Computed values

According to r2SCAN, against HSE06's band edges, the Li(i) defect in rutile TiO2 (P42/mnm, no. 136) has a defect's donor level, below the conduction-band bottom of 0.10 eV and a defect's deepest level, from the nearer band edge of 0.10 eV.
At the r2SCAN+rVV10, against HSE06's band edges level, Cr on In's site in zinc-blende InAs (F-43m) shows a defect's donor level, below the conduction-band bottom of 0.27 eV and a defect's deepest level, from the nearer band edge of 0.16 eV.